## CuP4I (space group P21)
DFT-r2SCAN results
mean Bader basin volume V_Bader of Cu: 15.8 Å3
mean Bader basin volume V_Bader of P: 20.3 Å3
mean Bader basin volume V_Bader of I: 43.7 Å3

## Mn14FeCo (space group P4/mmm)
MACE-MPA-0 (machine-learned potential) results
heat of formation: -0.02 eV atom⁻¹

## Ag2F5 (space group P-1)
DFT-r2SCAN results
bulk modulus K: 27 GPa

## Rh3P3I5F (space group P31m)
DFT (LDA) results
cell volume per atom: 23.3 Å3/atom

## Sc6In2N (space group Fm-3m), neutral V_In defect, 36-atom simulation cell
r2SCAN+D3(BJ)-ATM results
near-Fermi-level density of states (DOS, window half-width ≈ 0.4 eV): 0.926 states/eV per atom

## Eu(NH3)2Cl2 (space group C2/m)
r2SCAN+rVV10 results
magnetic moment: 0.64 μB/atom

## Cs8Ga11 (space group R-3c)
DFT-r2SCAN results
magnetic moment: 0.05 μB/atom

## TiSi2-type titanium digermanide, isolated Sr impurity
DFT-r2SCAN results
remark: it replaces Ti
solution energy at the solubility limit: 3.90 eV
volume change: 24.3 Å³ per solute atom

## Te2Se (space group R3m)
r2SCAN and r2SCAN+rVV10 results
highest linear electro-optical (Pockels) coefficient: 10.5 pm/V
max. electro-optic FOM (n³r): 1423 pm/V
largest electro-optic n³r normalised to the permittivity along the field: 33.9 pm/V

## KRhSe2 (space group R-3m), under uniaxial strain of -1% in the [0001] direction
DFT-r2SCAN results
harmonic mean of the directional hole effective masses: 1.228 mₑ
strain energy Es: 0.493 meV atom⁻¹
uniaxial normal stress (compression negative): -0.594 GPa

## Sr2HgO2Br2 (space group C2/m)
DFT-r2SCAN results
Vzz(Sr): 7.47 ×10²¹ V/m²
ηQ(Sr): 0.54
Sr NQCC (absolute value): 55.1 MHz
max. NQR freq. (Sr): 8.96 MHz
Vzz(O): 12.5 ×10²¹ V/m²
ηQ(O): 0.01

## HfTi2Nb4Mo (space group R-3m), (10-17) surface
DFT-r2SCAN results
work function φ: 3.63 eV